Computed values

terbium cobaltite (#62), at 600 kelvin by r2SCAN+U -> frequency below which heat is carried in 100 nm grains (50%) 79 cm-1, frequency below which heat is carried in 100 nm grains (90%) 308 cm-1
Li2Si2O5 (Ccc2), at 300 K by r2SCAN -> frequency below which heat is carried in 100 nm grains (50%) 107 cm-1, frequency below which heat is carried in 100 nm grains (90%) 335 cm-1
In₃AgSb₂Te₂ (#115), at 600 kelvin by r2SCAN+rVV10 -> frequency below which heat is carried in 100 nm grains (50%) 37 cm-1, frequency below which heat is carried in 100 nm grains (90%) 78 cm-1
ordered BeTe₀.₅Se₀.₅ (#122), at 300 kelvin by r2SCAN -> frequency below which heat is carried in 100 nm grains (50%) 101 cm-1, frequency below which heat is carried in 100 nm grains (90%) 158 cm-1
Bi₃Se₄Br (#12), at 600 kelvin by r2SCAN+rVV10 -> frequency below which heat is carried in 100 nm grains (50%) 27 cm-1, frequency below which heat is carried in 100 nm grains (90%) 80 cm-1
YAB (YAB) (#155), at 600 kelvin by r2SCAN -> frequency below which heat is carried in 100 nm grains (50%) 145 cm-1, frequency below which heat is carried in 100 nm grains (90%) 392 cm-1
GaInMgF₆ (#149), at 300 kelvin by r2SCAN -> frequency below which heat is carried in 100 nm grains (50%) 109 cm-1, frequency below which heat is carried in 100 nm grains (90%) 293 cm-1
BaSrAuAs (F-43m), at 300 K by r2SCAN+rVV10 -> frequency below which heat is carried in 100 nm grains (50%) 69 cm-1, frequency below which heat is carried in 100 nm grains (90%) 119 cm-1